First-principles data

| formula | symmetry | method | result |
|---|---|---|---|
| MgYNO | Pmc21 | LDA | conventional cell volume 110.4 Å³; number of formula units Z 2 |
| Ca₃YLu₂Co₆ | #65 | HSE12 | conventional cell volume (24 atoms) 435.4 Å³; volume per atom 18.14 Å³ |
| xenotime HoPO₄ | - | PBEsol | conventional cell volume 285.5 Å³; number of atoms in the cell 24 |
| HfSnS₄ | #156 | rVV10 | conventional cell volume (Z = 1) 140.3 Å³ |
| BeZn₂SeTe₂ | #156 | r2SCAN | conventional cell volume 146.8 Å³; number of formula units Z 1 |
| fcc Au | - | r2SCAN+D4 | conventional cell volume 69.36 Å³; number of atoms in the cell 4; volume per atom 17.34 Å³ |
| NiS | Fm-3m | PBEsol | conventional cell volume (8 atoms) 100.8 Å³; volume per atom 12.61 Å³ |
| InHf₃N₂ | #194 | PBEsol | conventional cell volume (Z = 2) 176.4 Å³; volume per atom 14.70 Å³ |